Simulation summary

According to r²SCAN+rVV10, BiSb$_2$As in R3m has a Sb 5p PDOS per atom integrated over occupied states of 3.1, an E$_F$-referenced center of mass of the occupied Sb 5p partial DOS of -3.21 eV, an As 4s PDOS per atom integrated over occupied states of 1.8, an E$_F$-referenced center of mass of the occupied As 4s partial DOS of -11.20 eV, an As 4p PDOS per atom integrated over occupied states of 3.3 and an E$_F$-referenced center of mass of the occupied As 4p partial DOS of -3.89 eV.
According to r2SCAN meta-GGA, Pt$_2$NbGa in P6$_3$/mmc has a Pt 5d PDOS per atom integrated over occupied states of 8.8, an E$_F$-referenced center of mass of the occupied Pt 5d partial DOS of -4.66 eV, a Nb 4d PDOS per atom integrated over occupied states of 4.1, an E$_F$-referenced center of mass of the occupied Nb 4d partial DOS of -3.30 eV, a Ga 4s PDOS per atom integrated over occupied states of 1.2 and an E$_F$-referenced center of mass of the occupied Ga 4s partial DOS of -8.02 eV.
According to r2SCAN meta-GGA, KCO2N6 in P-1 has a K 3p PDOS per atom integrated over occupied states of 6.0, a barycentre of the filled part of the K 3p band referenced to the valence band edge E$_v$ of -11.21 eV, a C 2p PDOS per atom integrated over occupied states of 2.3, a barycentre of the filled part of the C 2p band referenced to the valence band edge E$_v$ of -6.29 eV, an O 2p PDOS per atom integrated over occupied states of 4.5 and a barycentre of the filled part of the O 2p band referenced to the valence band edge E$_v$ of -2.83 eV.
At the r2SCAN meta-GGA level, CoRh$_5$Ir$_4$ in P4/mmm shows a Co 3d PDOS per atom integrated over occupied states of 7.6, an E$_F$-referenced center of mass of the occupied Co 3d partial DOS of -2.98 eV, a Rh 4d PDOS per atom integrated over occupied states of 8.2, an E$_F$-referenced center of mass of the occupied Rh 4d partial DOS of -3.33 eV, an Ir 5d PDOS per atom integrated over occupied states of 7.8 and an E$_F$-referenced center of mass of the occupied Ir 5d partial DOS of -3.70 eV.
At the r²SCAN+U level, Bi12VO20 in I23 shows a Bi 6s PDOS per atom integrated over occupied states of 1.7, an E$_F$-referenced center of mass of the occupied Bi 6s partial DOS of -11.24 eV, a Bi 6p PDOS per atom integrated over occupied states of 1.4, an E$_F$-referenced center of mass of the occupied Bi 6p partial DOS of -6.28 eV, a V 3d PDOS per atom integrated over occupied states of 2.9 and an E$_F$-referenced center of mass of the occupied V 3d partial DOS of -6.34 eV.
At the r2SCAN meta-GGA level, YNiRh in Imma shows an Y 4d PDOS per atom integrated over occupied states of 2.2, an E$_F$-referenced center of mass of the occupied Y 4d partial DOS of -2.63 eV, a Ni 3d PDOS per atom integrated over occupied states of 8.8, an E$_F$-referenced center of mass of the occupied Ni 3d partial DOS of -1.83 eV, a Rh 4d PDOS per atom integrated over occupied states of 8.4 and an E$_F$-referenced center of mass of the occupied Rh 4d partial DOS of -2.71 eV.
At the r2SCAN meta-GGA level, HgThV2O8 in I-4m2 shows a Hg 5d PDOS per atom integrated over occupied states of 9.9, a barycentre of the filled part of the Hg 5d band referenced to the valence band edge E$_v$ of -4.18 eV, a Th 6d PDOS per atom integrated over occupied states of 1.3, a barycentre of the filled part of the Th 6d band referenced to the valence band edge E$_v$ of -2.75 eV, a Th 5f PDOS per atom integrated over occupied states of 0.6 and a barycentre of the filled part of the Th 5f band referenced to the valence band edge E$_v$ of -1.73 eV.
At the r²SCAN+rVV10 level, gallium bismide (GaBi) in Cmcm shows a Ga 4s PDOS per atom integrated over occupied states of 1.3, an E$_F$-referenced center of mass of the occupied Ga 4s partial DOS of -5.61 eV, a Ga 4p PDOS per atom integrated over occupied states of 1.9, an E$_F$-referenced center of mass of the occupied Ga 4p partial DOS of -3.96 eV, a Bi 6s PDOS per atom integrated over occupied states of 1.8 and an E$_F$-referenced center of mass of the occupied Bi 6s partial DOS of -10.79 eV.
According to r2SCAN meta-GGA, Au$_8$AlGe$_2$ in Immm has a Ge 4p PDOS per atom integrated over occupied states of 2.8 and an E$_F$-referenced center of mass of the occupied Ge 4p partial DOS of -4.28 eV.
According to r2SCAN meta-GGA, HfTi$_2$Sn in P4/mmm has a Hf 5d PDOS per atom integrated over occupied states of 3.2, an E$_F$-referenced center of mass of the occupied Hf 5d partial DOS of -1.61 eV, a Ti 3d PDOS per atom integrated over occupied states of 2.9, an E$_F$-referenced center of mass of the occupied Ti 3d partial DOS of -1.25 eV, a Sn 5s PDOS per atom integrated over occupied states of 1.3 and an E$_F$-referenced center of mass of the occupied Sn 5s partial DOS of -8.30 eV.
At the r2SCAN meta-GGA level, BaMg3Pt in Pm-3m shows a Ba 5p PDOS per atom integrated over occupied states of 6.0, an E$_F$-referenced center of mass of the occupied Ba 5p partial DOS of -14.21 eV, a Pt 5d PDOS per atom integrated over occupied states of 9.6 and an E$_F$-referenced center of mass of the occupied Pt 5d partial DOS of -3.33 eV.
At the r²SCAN+rVV10 level, Ca$_2$Sn$_3$Bi$_3$ in P$\bar{6}$2m shows a Sn 5s PDOS per atom integrated over occupied states of 1.7, an E$_F$-referenced center of mass of the occupied Sn 5s partial DOS of -6.82 eV, a Sn 5p PDOS per atom integrated over occupied states of 2.4, a Bi 6s PDOS per atom integrated over occupied states of 1.8, an E$_F$-referenced center of mass of the occupied Bi 6s partial DOS of -10.78 eV and a Bi 6p PDOS per atom integrated over occupied states of 3.8.
According to r2SCAN meta-GGA, Y3Ga5TiO14 in P321 has an Y 4d PDOS per atom integrated over occupied states of 1.1, a barycentre of the filled part of the Y 4d band referenced to the valence band edge E$_v$ of -2.30 eV, a Ga 4s PDOS per atom integrated over occupied states of 0.5, a barycentre of the filled part of the Ga 4s band referenced to the valence band edge E$_v$ of -5.14 eV, a Ga 4p PDOS per atom integrated over occupied states of 0.7 and a barycentre of the filled part of the Ga 4p band referenced to the valence band edge E$_v$ of -3.10 eV.
According to r2SCAN meta-GGA, Y6IrS4 in Cmcm has an Y 4d PDOS per atom integrated over occupied states of 2.1, an E$_F$-referenced center of mass of the occupied Y 4d partial DOS of -3.13 eV, an Ir 5d PDOS per atom integrated over occupied states of 8.0, an E$_F$-referenced center of mass of the occupied Ir 5d partial DOS of -2.48 eV, a S 3p PDOS per atom integrated over occupied states of 4.7 and an E$_F$-referenced center of mass of the occupied S 3p partial DOS of -5.33 eV.
According to r²SCAN+rVV10, Li$_4$Sr$_3$Sb$_4$ in Immm has a Sb 5s PDOS per atom integrated over occupied states of 1.7, an E$_F$-referenced center of mass of the occupied Sb 5s partial DOS of -8.72 eV, a Sb 5p PDOS per atom integrated over occupied states of 4.7 and an E$_F$-referenced center of mass of the occupied Sb 5p partial DOS of -1.88 eV.
At the r2SCAN meta-GGA level, BaLaZn4 in P6/mmm shows a Ba 5p PDOS per atom integrated over occupied states of 6.0, an E$_F$-referenced center of mass of the occupied Ba 5p partial DOS of -14.16 eV, a La 5d PDOS per atom integrated over occupied states of 3.4, an E$_F$-referenced center of mass of the occupied La 5d partial DOS of -1.88 eV, a La 4f PDOS per atom integrated over occupied states of 0.2 and an E$_F$-referenced center of mass of the occupied La 4f partial DOS of -0.99 eV.
At the r2SCAN meta-GGA level, Y$_4$GaAlO in Cmcm shows an Al 3p PDOS per atom integrated over occupied states of 2.6, an E$_F$-referenced center of mass of the occupied Al 3p partial DOS of -1.44 eV, an O 2p PDOS per atom integrated over occupied states of 4.8 and an E$_F$-referenced center of mass of the occupied O 2p partial DOS of -6.21 eV.
According to r²SCAN+U, Cd$_2$AuPuO$_6$ in C2/m has a Pu 5f PDOS per atom integrated over occupied states of 4.9, a barycentre of the filled part of the Pu 5f band referenced to the valence band edge E$_v$ of -1.68 eV, an O 2p PDOS per atom integrated over occupied states of 4.9 and a barycentre of the filled part of the O 2p band referenced to the valence band edge E$_v$ of -3.20 eV.
At the r²SCAN+rVV10 level, K$_3$GeTe$_3$ in C2/c shows a K 3p PDOS per atom integrated over occupied states of 6.0, a barycentre of the filled part of the K 3p band referenced to the valence band edge E$_v$ of -13.81 eV, a Ge 4s PDOS per atom integrated over occupied states of 1.4, a barycentre of the filled part of the Ge 4s band referenced to the valence band edge E$_v$ of -8.72 eV, a Ge 4p PDOS per atom integrated over occupied states of 2.5 and a Te 5s PDOS per atom integrated over occupied states of 1.8.
According to r2SCAN meta-GGA, Mg$_2$Hf$_2$Ir$_3$ in R$\bar{3}$m has a Hf 5d PDOS per atom integrated over occupied states of 3.1, an E$_F$-referenced center of mass of the occupied Hf 5d partial DOS of -3.03 eV, an Ir 5d PDOS per atom integrated over occupied states of 8.2 and an E$_F$-referenced center of mass of the occupied Ir 5d partial DOS of -2.80 eV.
According to r2SCAN meta-GGA, Ba$_2$ZnSn in Fm$\bar{3}$m has a Sn 5p PDOS per atom integrated over occupied states of 4.2 and an E$_F$-referenced center of mass of the occupied Sn 5p partial DOS of -1.16 eV.
At the r²SCAN+U level, triphylite (lithium iron(II) phosphate) shows a Fe 3d PDOS per atom integrated over occupied states of 6.2, a barycentre of the filled part of the Fe 3d band referenced to the valence band edge E$_v$ of -3.20 eV, a P 3p PDOS per atom integrated over occupied states of 1.1, a barycentre of the filled part of the P 3p band referenced to the valence band edge E$_v$ of -6.90 eV, an O 2p PDOS per atom integrated over occupied states of 5.1 and a barycentre of the filled part of the O 2p band referenced to the valence band edge E$_v$ of -4.66 eV.
According to r2SCAN meta-GGA, V$_3$CrIn$_2$C$_2$ in P3m1 has a V 3d PDOS per atom integrated over occupied states of 3.9, an E$_F$-referenced center of mass of the occupied V 3d partial DOS of -2.47 eV, a Cr 3d PDOS per atom integrated over occupied states of 5.0, an E$_F$-referenced center of mass of the occupied Cr 3d partial DOS of -2.52 eV, an In 5s PDOS per atom integrated over occupied states of 1.1 and an E$_F$-referenced center of mass of the occupied In 5s partial DOS of -6.05 eV.
According to r2SCAN meta-GGA, LaCuSnSe3 in Pnma has a La 5d PDOS per atom integrated over occupied states of 1.8, a La 4f PDOS per atom integrated over occupied states of 0.2, a barycentre of the filled part of the La 4f band referenced to the valence band edge E$_v$ of -1.59 eV, a Cu 3d PDOS per atom integrated over occupied states of 9.8, a barycentre of the filled part of the Cu 3d band referenced to the valence band edge E$_v$ of -1.82 eV and a Sn 5s PDOS per atom integrated over occupied states of 1.9.
According to r2SCAN meta-GGA, La$_2$PdGe$_2$ in C2/m has a La 5d PDOS per atom integrated over occupied states of 2.0, an E$_F$-referenced center of mass of the occupied La 5d partial DOS of -2.36 eV, a La 4f PDOS per atom integrated over occupied states of 0.2, an E$_F$-referenced center of mass of the occupied La 4f partial DOS of -1.73 eV, a Pd 4d PDOS per atom integrated over occupied states of 9.2 and an E$_F$-referenced center of mass of the occupied Pd 4d partial DOS of -3.46 eV.
At the r2SCAN meta-GGA level, BaMg$_2$PtZn in I4mm shows a Ba 5p PDOS per atom integrated over occupied states of 6.0, an E$_F$-referenced center of mass of the occupied Ba 5p partial DOS of -13.71 eV, a Pt 5d PDOS per atom integrated over occupied states of 9.5, an E$_F$-referenced center of mass of the occupied Pt 5d partial DOS of -3.08 eV, a Zn 3d PDOS per atom integrated over occupied states of 10 and an E$_F$-referenced center of mass of the occupied Zn 3d partial DOS of -7.45 eV.
At the r²SCAN+rVV10 level, Ba$_2$Pt$_3$AuBi$_4$ in P$\bar{4}$m2 shows a Bi 6s PDOS per atom integrated over occupied states of 1.8, an E$_F$-referenced center of mass of the occupied Bi 6s partial DOS of -11.18 eV, a Bi 6p PDOS per atom integrated over occupied states of 3.6 and an E$_F$-referenced center of mass of the occupied Bi 6p partial DOS of -3.31 eV.
At the r²SCAN+rVV10 level, C$_{16}$H$_{13}$BrN$_4$O$_4$S in P$\bar{1}$ shows a C 2p PDOS per atom integrated over occupied states of 2.8, a barycentre of the filled part of the C 2p band referenced to the valence band edge E$_v$ of -5.31 eV, a H 1s PDOS per atom integrated over occupied states of 0.7, a barycentre of the filled part of the H 1s band referenced to the valence band edge E$_v$ of -5.98 eV, an O 2p PDOS per atom integrated over occupied states of 4.6 and a barycentre of the filled part of the O 2p band referenced to the valence band edge E$_v$ of -3.97 eV.
According to r2SCAN meta-GGA, ScAgSi in Pnma has a Sc 3d PDOS per atom integrated over occupied states of 1.9, an E$_F$-referenced center of mass of the occupied Sc 3d partial DOS of -2.21 eV, an Ag 4d PDOS per atom integrated over occupied states of 9.7, an E$_F$-referenced center of mass of the occupied Ag 4d partial DOS of -5.87 eV, a Si 3p PDOS per atom integrated over occupied states of 3.5 and an E$_F$-referenced center of mass of the occupied Si 3p partial DOS of -2.95 eV.